Computed values

At the r2SCAN+rVV10 level, the bixbyite-type In2O3(110)–Al(001) interface (remark: this method failed its lab check) shows a reversible work per unit area to separate the interface into two free surfaces of 1.73 J/m^2, a work of adhesion (lesser of the work of separation and twice the metal surface energy) of 1.73 J/m^2 and a contact angle of 63 degrees. According to r2SCAN+rVV10, Cmc21 Si2N2O(110) on P63mc AlN(11-20) has a work per unit area to separate the interface into two free surfaces of 3.41 J/m^2, a shortest distance across the interface of 1.72 angstrom and an interface dipole of 0.29 eV. At the r2SCAN+rVV10 level, the AlF3(10−10)–CuPd(110) interface (remark: this method failed a lab check: a work of adhesion's change between two substrates) shows a reversible work per unit area to separate the interface into two free surfaces of 0.250 J/m^2, a work of adhesion (lesser of the work of separation and twice the metal surface energy) of 0.246 J/m^2 and a contact angle of 151 degrees. At the r2SCAN+rVV10 level, Pnma LaYO3(110) on P63/mmc MoSe2(0001) shows a work per unit area to separate the interface into two free surfaces of 0.363 J/m^2, a shortest distance across the interface of 3.15 angstrom and an interface dipole of -0.795 eV. According to r2SCAN+rVV10, P42/mnm MgF2(110) on Imma Zn2SnO4(001) [spinel (100)] has a work per unit area to separate the interface into two free surfaces of 0.62 J/m^2, a shortest distance across the interface of 2.03 angstrom and an interface dipole of 1.72 eV. According to r2SCAN+rVV10, I4/mcm SrS2(112) on I-42d CuAlTe2(110) has a work per unit area to separate the interface into two free surfaces of 0.97 J/m^2, a shortest distance across the interface of 2.40 angstrom and an interface dipole of -1.76 eV. At the r2SCAN+rVV10 level, orthorhombic K2S3(110) covered by tetragonal SrS2(100) shows a work per unit area to separate the interface into two free surfaces of 0.585 J/m^2, a shortest distance across the interface of 2.96 angstrom and an interface dipole of 1.02 eV. At the r2SCAN+rVV10 level, P21 Te2O5(001) on C2/m MgV2O6(001) shows a work per unit area to separate the interface into two free surfaces of 0.95 J/m^2 and a shortest distance across the interface of 1.79 angstrom. At the r2SCAN+rVV10 level, bilayer AuSe (remark: this method failed a lab check: work of separation) shows an energy per unit area required to separate the layers of 0.405 J/m^2. According to r2SCAN+rVV10, Fddd TiSi2(001) on P-3m1 La2O2Se(0001) (remark: this method failed a lab check: work of separation) has a work per unit area to separate the interface into two free surfaces of 1.55 J/m^2. At the r2SCAN+rVV10 level, fcc Cu(100) covered by tetragonal Zr3Si(100) shows a work per unit area to separate the interface into two free surfaces of 3.28 J/m^2, a shortest distance across the interface of 2.45 angstrom and a Φ(Zr3Si) − Φ(Cu) of -1.12 eV. According to r2SCAN+rVV10, trigonal SnSe2(0001) covered by hexagonal Zr5Si3(0001) (remark: this method failed a lab check: work of separation) has a work per unit area to separate the interface into two free surfaces of 3.36 J/m^2. At the r2SCAN+rVV10 level, P21/c La2SiO5(10-1) on Fm-3m ZrO2(110) shows a work per unit area to separate the interface into two free surfaces of 1.49 J/m^2, a shortest distance across the interface of 2.02 angstrom and an interface dipole of 0.310 eV. At the r2SCAN+rVV10 level, hexagonal ZnO(11-20) covered by trigonal CaI2(0001) shows a work per unit area to separate the interface into two free surfaces of 0.320 J/m^2, a shortest distance across the interface of 3.02 angstrom and an interface dipole of -0.711 eV. At the r2SCAN+rVV10 level, Cu(111) on MoO2(−101) (tugarinovite structure) shows a reversible work per unit area to separate the interface into two free surfaces of 1.24 J/m^2, a work of adhesion (lesser of the work of separation and twice the metal surface energy) of 1.24 J/m^2, a contact angle of 109 degrees and an interlayer distance at the interface of 1.53 angstrom. At the r2SCAN+rVV10 level, trigonal La2O2S(0001) covered by monoclinic Pt3Si(110) (remark: this method failed a lab check: work of separation) shows a work per unit area to separate the interface into two free surfaces of 1.40 J/m^2.